Computed values

crystal  symmetry  system  theory  remark  result
zincblende ZnTe  -  Au_i diffusion, 1- charge state  r²SCAN  -  ΔEm for 3D migration 0.55 eV
DyAsSe  Pnma  at 300 kelvin  r²SCAN  -  50% thermal conductivity accumulation frequency 77 cm-1; 90% thermal conductivity accumulation frequency 141 cm-1
YSb(100) (Fm-3m)/KN3(001) (I4/mcm)  -  -  r2SCAN+rVV10 with HSE06 band edges  this method failed a lab check: a barrier's change between two metals on one substrate  n-type Schottky barrier height 1.86 eV; p-type Schottky barrier height 3.66 eV
Te substituting for N at the ZrB2(0001)/GaN(0001) interface  -  areal density 0.71 × 10¹⁴ cm⁻²  r²SCAN  carriers limit the shift; an idealized interface; this method failed its lab check on Si and Ge  ΔφBn, doped minus clean interface -0.09 eV